Calculated properties

Formula, Symmetry, Method, Result, experiment
WLiKS4, P21/m, r2SCAN+rVV10, distance to the convex hull 65 meV per atom; cohesive energy per atom 4.34 eV/atom; theoretical density 3.36 g/cm³; formation energy E_f calculated with spin–orbit coupling (SOC) -1.015 eV/atom, -
Mo5O12F3, P1, r2SCAN+U, distance to the convex hull 4 meV per atom; theoretical density 4.23 g/cm³, "MoO2.4F0.6 (alloy, ReO3 type, Pm-3m): density = 4.22 g/cm³ (X-ray density)"